Calculations on monoclinic C14H16CdN2O6S (space group C2/c) with r2SCAN+rVV10 yield a mean atomic volume of 8.9 Å³ per atom.
With revPBE0, we obtain for hexagonal AlRbSi (space group P63/mmc) a mean atomic volume of 30.9 Å³ per atom.